Calculated properties

formula, symmetry, functional, magnetization M [μB per atom]
Cs2SbBr6, "Fm-3m, no. 225", r²SCAN+rVV10, 0.00
ordered K0.5Na0.5MnO2, "Pmn2_1, no. 31", r²SCAN+U+rVV10, 0.00